Simulation summary

Within r²SCAN, CsLuO2 (P3121) is found to have a net moment of 0.00 μB/formula unit.
BeAl2Sb2Te (Imm2) was studied in HSEsol, where its net moment equals 0.00 μB/formula unit.
VMnNi2Sb2 (P-4m2) was studied in GGA-PBE, where its net moment equals 6.0 μB/formula unit.
ThOsI (P-3m1) was studied in r²SCAN (remark: the magnetic order is undecided), where its net moment equals 0.15 μB/formula unit.
Within r2SCAN+rVV10, In6IrO12 (R-3) is found to have a net moment of 0.00 μB/formula unit.
Within HSE, β-sodium ferrite is found to have a net moment of 0.00 μB/formula unit.
Within r²SCAN, cubic titanium disulphide is found to have a net moment of 0.00 μB/formula unit.
Within r²SCAN, As2S5 (diarsenic pentasulfide) (Fdd2) is found to have a net moment of 0.00 μB/formula unit.